Simulation summary

Formula & Symmetry & Case & Theory & Remark & Result \\
\hline
Ta$_{2}$GaC MAX phase & P6$_{3}$/mmc & - & r²SCAN & - & root-mean-square displacement of Ta along one axis at 0 K 0.026 Å; root-mean-square displacement of Ga along one axis at 0 K 0.043 Å; root-mean-square displacement of C along one axis at 0 K 0.049 Å \\
La2Ni2Pd & P4/mbm & - & r²SCAN & - & imaginary dielectric function ε$_{2}$ (interband only) at 0.5 eV 85; imaginary dielectric function ε$_{2}$ (interband only) at 0.75 eV 45; imaginary dielectric function ε$_{2}$ (interband only) at 1 eV 34; imaginary dielectric function ε$_{2}$ (interband only) at 1.25 eV 27; imaginary dielectric function ε$_{2}$ (interband only) at 1.5 eV 25; imaginary dielectric function ε$_{2}$ (interband only) at 2 eV 21 \\
Ag2Cr2TiSe6 & P-31m & (10-10) surface, 10.8 Å film & HSE & doubtful & surface electron affinity 4.80 eV \\
ordered Rb$_{0.5}$Na$_{0.5}$At & R$\bar{3}$m & - & r2SCAN shifted to the HSE06 gap + spin-orbit coupling & - & direct-transition absorption onset at α = 1 × 10⁴ cm⁻¹ 2.78 eV; calculated absorption onset relative to the band gap 0.02 eV; direct-transition absorption onset at α = 10 × 10⁴ cm⁻¹ 4.10 eV; absorption coefficient at 589 nm from direct transitions 0.00 per μm; maximum theoretical PV efficiency for a 0.5-micrometer-thick absorber (direct absorption only) 7.2 % \\